Task: estimate the DFT (r2SCAN) result for Sc4Co2PdZn (R-3m).
Answer: first-neighbor distance r(Sc–Co) 2.80 Å, first-neighbor distance r(Sc–Pd) 2.80 Å and first-neighbor distance r(Sc–Zn) 2.81 Å

Task: estimate the r²SCAN+U+rVV10 result for RbLiCoBr4 (P2_1/m).
Answer: first-neighbor distance r(Co–Br) 2.39 Å, first-neighbor distance r(Li–Br) 2.51 Å and first-neighbor distance r(Rb–Br) 3.37 Å

Q: What does DFT (r2SCAN) give for Ag2Au3Al2 (C2/m)?
A: The first-neighbor distance r(Au–Al) is 2.55 Å and the first-neighbor distance r(Ag–Al) is 2.75 Å.

Task: estimate the r²SCAN+rVV10 result for Ag2Pb3Br8 (C2/m).
Answer: first-neighbor distance r(Ag–Br) 2.64 Å and first-neighbor distance r(Pb–Br) 2.99 Å

Task: estimate the r²SCAN+rVV10 result for LaPS4 (P2_1/m).
Answer: first-neighbor distance r(P–S) 2.02 Å and first-neighbor distance r(La–S) 2.94 Å

Task: estimate the r²SCAN+rVV10 result for CsRb3Te2 (P-4m2).
Answer: first-neighbor distance r(Rb–Te) 3.68 Å and first-neighbor distance r(Cs–Te) 3.75 Å

Q: What does r²SCAN+rVV10 give for Rb2Li2P2Se6 (C2/m)?
A: The first-neighbor distance r(P–Se) is 2.19 Å, the first-neighbor distance r(Li–Se) is 2.59 Å and the first-neighbor distance r(Rb–Se) is 3.51 Å.

Q: What does r²SCAN+rVV10 give for NaSnN (P63mc)?
A: The first-neighbor distance r(Sn–N) is 2.19 Å and the first-neighbor distance r(Na–N) is 2.48 Å.

Q: What does r²SCAN+rVV10 give for K2Hg3Si2S8 (C2)?
A: The first-neighbor distance r(Si–S) is 2.09 Å, the first-neighbor distance r(Hg–S) is 2.36 Å and the first-neighbor distance r(K–S) is 3.20 Å.

Q: What does r²SCAN+rVV10 give for BaSrAsH (P63mc)?
A: The first-neighbor distance r(Sr–H) is 2.51 Å, the first-neighbor distance r(Ba–H) is 2.98 Å and the first-neighbor distance r(Sr–As) is 3.02 Å.

Q: What does DFT (r2SCAN) give for RbScO2 (R-3m)?
A: The first-neighbor distance r(Sc–O) is 2.16 Å and the first-neighbor distance r(Rb–O) is 2.84 Å.

Task: estimate the r²SCAN+rVV10 result for HgUI6 (P-1).
Answer: first-neighbor distance r(Hg–I) 2.70 Å and first-neighbor distance r(U–I) 2.94 Å